DFT results

DFT-r2SCAN gives Fe<sub>2</sub>Rh<sub>5</sub>Ni (space group No. 139) (remark: doubtful) a unit-cell volume (16 atoms) of 210.0 Å³.
r2SCANh predicts that Zn<sub>3</sub>Te<sub>2</sub>S (space group No. 9) has a unit-cell volume (Z = 4) of 606.2 Å³ and a volume per atom of 25.26 Å³.
rev-vdW-DF2 gives Ti<sub>2</sub>CSe<sub>2</sub> (space group No. 139) a unit-cell volume of 192.5 Å³, a number of atoms in the cell of 10 and a volume per atom of 19.25 Å³.
DFT-r2SCAN predicts that Ba<sub>2</sub>CoRuO<sub>6</sub> (space group No. 139) has a unit-cell volume (20 atoms) of 257.6 Å³.